Calculated properties

| Crystal | Symmetry | Theory | Result |
|---|---|---|---|
| Hf3Si4Zr | Pmmm, #47 | PET-MAD-S 1.6 (machine-learned potential) | cell volume 142.3 Å³; number of formula units Z 1 |
| ZnTe (zinc telluride) | P6_422, #181 | PBEsol | cell volume (Z = 3) 150.9 Å³ |
| H3Nb4S6Se2 | P-6m2, #187 | r2SCAN+rVV10 | cell volume (Z = 1) 249.1 Å³; volume per atom 16.61 Å³ |
| Hf2N4Zr3 | P-3m1, #164 | TPSS | cell volume 119.0 Å³; number of atoms in the cell 9 |
| SrMg2Bi2 | I4/mmm | PBEsol+D3(BJ) | cell volume (Z = 2) 285.9 Å³ |
| AsGeRu2Sr | I4mm, #107 | vdW-DF-cx | cell volume (Z = 2) 189.8 Å³; volume per atom 18.98 Å³ |
| GeLa4N2 | Cmcm, #63 | r2SCAN | cell volume (Z = 4) 650.2 Å³ |
| Ag2BaF12 | P-4m2, #115 | rev-vdW-DF2 | cell volume 248.3 Å³; number of atoms in the cell 15; volume per atom 16.55 Å³ |
| AlIrY | Imma, #74 | SevenNet-0 (machine-learned potential) | cell volume 222.3 Å³; number of formula units Z 4 |
| CuI4In | P2/m, #10 | PBE+D3(BJ) | cell volume (Z = 1) 194.2 Å³ |
| BrHg2In | Cmcm, #63 | r2SCAN+rVV10 | cell volume 452.3 Å³; number of formula units Z 4 |
| SrMgTa2N4 | I-4m2 | PET-OMat-S (machine-learned potential) | cell volume (16 atoms) 194.6 Å³ |
| LiTbMgWN4 | Pc | r2SCAN | cell volume 223.0 Å³; number of atoms in the cell 16; volume per atom 13.94 Å³ |
| NOCl (Tilden's reagent) | P2_1/c, #14 | PET-MAD-S 1.6+D3(BJ) (machine-learned potential) | cell volume 231.7 Å³; number of atoms in the cell 12; volume per atom 19.31 Å³ |
| As2HfP2Zr5 | Cm, #8 | PBEsol | cell volume 390.6 Å³; number of formula units Z 2 |
| SmCuSb2 | P4/nmm | r2SCAN | cell volume (8 atoms) 188.5 Å³ |
| AuInSe4 | C2/m, #12 | r2SCAN | cell volume 294.1 Å³; number of atoms in the cell 12 |
| AlGaIn2S2Te2 | C2, #5 | PET-OMAD-S (machine-learned potential) | cell volume (16 atoms) 425.9 Å³ |
| Cd2S3SeZn2 | P3m1, #156 | r2SCAN | cell volume 184.4 Å³; number of formula units Z 1 |
| O2SnZn | P4mm, #99 | optB88-vdW | cell volume 66.51 Å³; number of formula units Z 1 |
| Eu2W3O12 | C2/c | PBE+U | cell volume 997.6 Å³; number of formula units Z 4; volume per atom 14.67 Å³ |
| BiCuO2 | P6_3/mmc, #194 | AM05 | cell volume (Z = 2) 137.1 Å³ |
| CuPd5 | Cmmm, #65 | PET-OMat-S (machine-learned potential) | cell volume 177.2 Å³; number of atoms in the cell 12; volume per atom 14.76 Å³ |
| BiGaO4 | Cmmm, #65 | HSE06 | cell volume (Z = 2) 139.5 Å³ |